Within r2SCAN, AgCu₄Mg₅ (P4/mmm) is found to have a resistivity times mean free path along worst axis of 10.4 ×10⁻¹⁶ Ω m².

Ba₂In₆PdRh (Immm) was studied in r2SCAN, where its resistivity times mean free path along worst axis equals 36.2 ×10⁻¹⁶ Ω m².

Ru (Fmm2) was studied in r2SCAN, where its resistivity times mean free path along worst axis equals 10.3 ×10⁻¹⁶ Ω m².

Within r2SCAN, Y2Pd4InGa3 (P-4m2) is found to have a resistivity times mean free path along worst axis of 19.9 ×10⁻¹⁶ Ω m².

B₂Co₂La₃N₃ (I4/mmm) was studied in r2SCAN, where its resistivity times mean free path along worst axis equals 60.5 ×10⁻¹⁶ Ω m².

Within r2SCAN, Ga₈IrSc₂ (P4/mmm) is found to have a resistivity times mean free path along worst axis of 20.3 ×10⁻¹⁶ Ω m².

Ag₂Bi₂La (Cmcm) was studied in r2SCAN+rVV10, where its resistivity times mean free path along worst axis equals 89.2 ×10⁻¹⁶ Ω m².

LaIr2Sn4 (Pnma) was studied in r2SCAN, where its resistivity times mean free path along worst axis equals 129 ×10⁻¹⁶ Ω m².

Within r2SCAN, CoPt₂Rh (Cmmm) is found to have a resistivity times mean free path along worst axis of 6.88 ×10⁻¹⁶ Ω m² and a spin polarisation of current of 13 %.

Within r2SCAN, Rh₂WZn₂ (Cmmm) is found to have a resistivity times mean free path along worst axis of 13.7 ×10⁻¹⁶ Ω m².

In₂MgPdPt₂Zr₃ (Amm2) was studied in r2SCAN, where its resistivity times mean free path along worst axis equals 90.5 ×10⁻¹⁶ Ω m².

Ni2Rh6Pt (C2/m) was studied in r2SCAN, where its resistivity times mean free path along worst axis equals 8.56 ×10⁻¹⁶ Ω m² and its spin polarisation of current equals -30 %.

HfZr3 (P63/mmc) was studied in r2SCAN, where its resistivity times mean free path along worst axis equals 17.0 ×10⁻¹⁶ Ω m².

Within r2SCAN, In₂Pd₇Sr₃ (R3̄m) is found to have a resistivity times mean free path along worst axis of 28.5 ×10⁻¹⁶ Ω m².

Within r2SCAN, Sb₂ScYZr₂ (I4mm) is found to have a resistivity times mean free path along worst axis of 26.0 ×10⁻¹⁶ Ω m² and a spin polarisation of current of 21 %.

Zr4AlGe7 (I-4m2) was studied in r2SCAN, where its resistivity times mean free path along worst axis equals 81.6 ×10⁻¹⁶ Ω m².

TiAu4Zn (C2/m) was studied in r2SCAN, where its resistivity times mean free path along worst axis equals 28.5 ×10⁻¹⁶ Ω m².

CdIn₂Na (Cmcm) was studied in r2SCAN, where its resistivity times mean free path along worst axis equals 29.0 ×10⁻¹⁶ Ω m².

Within r2SCAN, Al₂BiGa₄ (C2/m) is found to have a resistivity times mean free path along worst axis of 11.4 ×10⁻¹⁶ Ω m².

Within r2SCAN, CrLaSi₂ (Cmcm) is found to have a resistivity times mean free path along worst axis of 70.4 ×10⁻¹⁶ Ω m².

Within r2SCAN, NScZnZr₂ (P4/mmm) is found to have a resistivity times mean free path along worst axis of 16.5 ×10⁻¹⁶ Ω m².

Within r2SCAN, AuHf₄Rh (P4/mmm) is found to have a resistivity times mean free path along worst axis of 35.0 ×10⁻¹⁶ Ω m².

CuAmSe2 (P3m1) was studied in r2SCAN, where its resistivity times mean free path along worst axis equals 34.8 ×10⁻¹⁶ Ω m² and its spin polarisation of current equals 100 %.

B₂Fe₇Y₃ (P6₃/mmc) was studied in r2SCAN, where its resistivity times mean free path along worst axis equals 30.9 ×10⁻¹⁶ Ω m² and its spin polarisation of current equals 47 %.

Pt₉VZr₂ (P4/mmm) was studied in r2SCAN, where its resistivity times mean free path along worst axis equals 33.6 ×10⁻¹⁶ Ω m² and its spin polarisation of current equals 1 %.

MnPd₄Sb (C2/m) was studied in r2SCAN, where its resistivity times mean free path along worst axis equals 17.7 ×10⁻¹⁶ Ω m².

Within r2SCAN, B₄TaV (P6/mmm) is found to have a resistivity times mean free path along worst axis of 9.66 ×10⁻¹⁶ Ω m².

Within r2SCAN, SRO (C2/c) is found to have a resistivity times mean free path along worst axis of 442 ×10⁻¹⁶ Ω m² and a spin polarisation of current of 12 %.

Within r2SCAN, FeSc₂Y (P4/mmm) is found to have a resistivity times mean free path along worst axis of 20.8 ×10⁻¹⁶ Ω m² and a spin polarisation of current of 26 %.

ScZn₁₂ (I4/mmm) was studied in r2SCAN, where its resistivity times mean free path along worst axis equals 19.8 ×10⁻¹⁶ Ω m².

HfVW (Imma) was studied in r2SCAN, where its resistivity times mean free path along worst axis equals 11.5 ×10⁻¹⁶ Ω m².

Within r2SCAN, InOY₃ (P6₃/mmc) is found to have a resistivity times mean free path along worst axis of 30.2 ×10⁻¹⁶ Ω m² and a spin polarisation of current of 19 %.